Simulation summary

Within r²SCAN, Sr2Au3Si (Pmm2) is found to have a volume of the unit cell of 149.0 Å³ and a number of atoms in the cell of 6.
α-caesium chloride was studied in PET-OMAD-S (machine-learned potential), where its volume of the unit cell equals 67.08 Å³ and its number of formula units Z equals 1.